## CoTaZr in Fmmm
r2SCAN meta-GGA results
C44: 30.2 GPa
C55: 58.6 GPa
C66: 41.6 GPa

## BeLa$_3$LuS$_7$ in P6$_3$
r2SCAN meta-GGA results
C11: 101 GPa
C12: 32.4 GPa
C13: 34.0 GPa
C33: 82.0 GPa
C44: 31.7 GPa

## Ta3Te4S2 in C2/m
r2SCAN+rVV10 results
C44: 36.7 GPa
C55: 22.3 GPa
C66: 25.7 GPa
C15: 5.8 GPa
C25: 6.0 GPa
C35: 30.4 GPa

## AuNiY$_2$ in P2$_1$/m
r2SCAN meta-GGA results
C44: 31.4 GPa
C55: 21.6 GPa
C66: 32.2 GPa
C15: 2.0 GPa
C25: 0.7 GPa
C35: 3.3 GPa

## TaMnNi6 in P4/mmm
r2SCAN meta-GGA results
C11: 365 GPa
C12: 92.6 GPa
C13: 170 GPa
C33: 300 GPa
C44: 140 GPa
C66: 63.7 GPa

## BeCd$_4$Te$_5$ in I$\bar{4}$
r2SCAN+rVV10 and r2SCAN results
C16: 6.3 GPa

## ordered Mg$_{0.2}$Zn$_{0.8}$O in P3m1
r2SCAN meta-GGA results
C11: 209 GPa
C12: 124 GPa
C13: 108 GPa
C33: 205 GPa
C44: 40.8 GPa
C14: -0.4 GPa

## Ba$_4$O$_9$Ta$_2$ in P6$_3$/m
r2SCAN meta-GGA results
C11: 142 GPa
C12: 69.5 GPa
C13: 57.5 GPa
C33: 104 GPa
C44: 35.5 GPa

## Sc3Pt4Al7 in C2/m
r2SCAN meta-GGA results
C46: 0.9 GPa

## Sr6Te5 in C2/m
r2SCAN+rVV10 results
C46: 6.8 GPa

## Ga$_2$Mg$_2$Pd$_3$ in C2/m
r2SCAN meta-GGA results
C11: 166 GPa
C12: 72.1 GPa
C13: 67.9 GPa
C22: 166 GPa
C23: 67.3 GPa
C33: 196 GPa

## Ca$_3$Sr$_2$Zn$_4$ in P2$_1$/c
r2SCAN meta-GGA results
C11: 37.4 GPa
C12: 25.8 GPa
C13: 23.5 GPa
C22: 38.8 GPa
C23: 21.1 GPa
C33: 32.3 GPa

## La4Rh3 in I-43d
r2SCAN meta-GGA results
C11: 93.6 GPa
C12: 44.4 GPa
C44: 13.6 GPa

## BaS$_2$Sn in Pm
r2SCAN+rVV10 results
C11: 63.5 GPa
C12: 37.4 GPa
C13: 22.5 GPa
C22: 72.7 GPa
C23: 30.7 GPa
C33: 79.1 GPa

## GaRh$_6$V in P4/mmm
r2SCAN meta-GGA results
C11: 371 GPa
C12: 198 GPa
C13: 202 GPa
C33: 352 GPa
C44: 155 GPa
C66: 171 GPa

## TiRu3O8 in Immm
r2SCAN meta-GGA results
C11: 387 GPa
C12: 194 GPa
C13: 200 GPa
C22: 501 GPa
C23: 35.3 GPa
C33: 547 GPa

## NiSb2Se4 in C2/m
r2SCAN+rVV10 results
C11: 56.2 GPa
C12: 25.2 GPa
C13: 19.6 GPa
C22: 97.9 GPa
C23: 20.5 GPa
C33: 25.2 GPa

## O$_4$PtZn$_2$ in Imma
r2SCAN meta-GGA results
C44: 69.2 GPa
C55: 54.9 GPa
C66: 41.8 GPa

## CNbTi$_3$ in C2/m
r2SCAN meta-GGA results
C46: -2.7 GPa

## BaLa5S6 in C2/m
r2SCAN+rVV10 results
C46: 28.8 GPa

## P$_2$S$_3$SiY$_6$ in C2/m
r2SCAN meta-GGA results
C44: 85.3 GPa
C55: 51.5 GPa
C66: 49.4 GPa
C15: 17.6 GPa
C25: -8.4 GPa
C35: -5.9 GPa

## Ge$_3$HfIr$_3$Sc$_2$ in Amm2
r2SCAN meta-GGA results
C11: 305 GPa
C12: 106 GPa
C13: 125 GPa
C22: 328 GPa
C23: 133 GPa
C33: 335 GPa

## O$_9$Pb$_3$Ti$_2$Zr in Cm
r2SCAN meta-GGA results
C44: 69.1 GPa
C55: 24.3 GPa
C66: 44.5 GPa
C15: -31.8 GPa
C25: 12.1 GPa
C35: -34.2 GPa

## MgNiO$_6$Ti$_2$ in R3
r2SCAN+U results
C15: -4.7 GPa